Calculated properties

Compound; Space group; Theory; Result
Fe₂B(101) covered by In(001); -; r2SCAN+rVV10; "work of separation W_sep 2.22 J/m²; shortest nearest-neighbour distance across the interface 2.46 Å; contact potential difference (CPD) -0.114 eV"
CaRh2P2; I4/mmm; r2SCAN meta-GGA; "intraband plasma frequency 2.99 eV; Fermi velocity vF (rms) 2.87 ×10⁵ m/s; ρλ 20.4 ×10⁻¹⁶ Ω m²; lowest plasma frequency ωp 2.42 eV; maximum plasma frequency 3.89 eV; product of bulk resistivity and mean free path (ρ0λ) along the optimal axis 13.0 ×10⁻¹⁶ Ω m²"
Cr₅O₁₂; R-3, rhombohedral; r2SCAN+U; "shear modulus G 28 GPa; Young's modulus 63 GPa"
C₄H₁₀BN₃; P2₁/c, monoclinic; r2SCAN + SOC; "valence-band spin splitting 0.00 meV; spin-splitting parameter α of the valence band 0.00 eV Å; conduction-band spin splitting 0.00 meV; spin-splitting parameter α of the conduction band 0.00 eV Å"